## ordered Ba$_{0.125}$Sr$_{0.125}$Ca$_{0.75}$ in P$\bar{6}$m2
r²SCAN results
remark: metallic, and in good metals electrons carry most of the heat
bulk over shear modulus: 2.31
longitudinal sound speed: 3.38 km/s
transverse sound speed: 1.77 km/s
mean sound speed: 1.98 km/s
Debye temperature: 163 K
minimum lattice thermal conductivity: 0.29 W/(m K)

## Hf$_2$NiAl$_8$ in P4/mmm
r²SCAN results
remark: metallic, and in good metals electrons carry most of the heat
bulk over shear modulus: 1.62
longitudinal sound speed: 6.03 km/s
transverse sound speed: 3.51 km/s
mean sound speed: 3.89 km/s
Debye temperature: 458 K
minimum lattice thermal conductivity: 1.1 W/(m K)

## La$_2$PdAgZn$_4$ in Amm2
r²SCAN results
remark: metallic, and in good metals electrons carry most of the heat
bulk over shear modulus: 3.11
longitudinal sound speed: 3.77 km/s
transverse sound speed: 1.79 km/s
mean sound speed: 2.01 km/s
Debye temperature: 220 K
minimum lattice thermal conductivity: 0.55 W/(m K)

## Mg$_4$CoIn in Immm
r²SCAN results
remark: metallic, and in good metals electrons carry most of the heat
bulk over shear modulus: 1.91
longitudinal sound speed: 4.71 km/s
transverse sound speed: 2.62 km/s
mean sound speed: 2.91 km/s
Debye temperature: 318 K
minimum lattice thermal conductivity: 0.74 W/(m K)